CuIr$_{2}$Zn (space group P4mm, No. 99) by DFT-PBEsol -> lowest optical phonon at the zone centre (negative if imaginary) 110.5 cm⁻¹
c-silicon, substitutional tellurium neighboring a hydrogen interstitial defect by DFT-HSE06 -> net spin moment (charge +1) 0 μB